Simulation summary

Crystal & Space group & Functional & Result \\
\hline
B2 CoAl & - & GGA-PBE & conventional cell volume 23.32 Å³; number of atoms in the cell 2 \\
CaMgF4 & P4/mmm, No. 123 & GGA-PBEsol & conventional cell volume (Z = 1) 69.97 Å³; volume per atom 11.66 Å³ \\
MgZn2O3 & P3m1, No. 156 & vdW-DF-C09 & conventional cell volume 71.72 Å³; number of formula units Z 1; volume per atom 11.95 Å³ \\
Rb3LuBrCl5 & P1 & GGA-PBEsol & conventional cell volume (Z = 1) 343.5 Å³ \\
Ag12Bi3Sn & P4/mmm, No. 123 & r2SCAN+D3(BJ) & conventional cell volume (16 atoms) 312.3 Å³; volume per atom 19.52 Å³ \\
Zr2Zn3Ga & Pmm2 & SevenNet-0 (machine-learned potential) & conventional cell volume 105.3 Å³; number of atoms in the cell 6; volume per atom 17.55 Å³ \\
NaScSe2 & R-3m & r2SCAN meta-GGA & conventional cell volume (hexagonal axes) 274.7 Å³; number of atoms in the cell 12 \\
Ti2CuAl2 & R3m, No. 160 & EAM (force field) & conventional cell volume (hexagonal axes, 15 atoms) 245.9 Å³ \\
NaGdF4 & I41/amd & GGA-PBE & conventional cell volume 340.1 Å³; number of atoms in the cell 24 \\
K4SCl2 & I41/amd, No. 141 & r2SCAN+rVV10 & conventional cell volume (Z = 4) 894.0 Å³ \\
WMo3C4 & Pmm2, No. 25 & HISS & conventional cell volume (8 atoms) 80.39 Å³ \\
GaAs & Cmc21, No. 36 & MACE-MPA-0 (machine-learned potential) & conventional cell volume 189.6 Å³; number of atoms in the cell 8 \\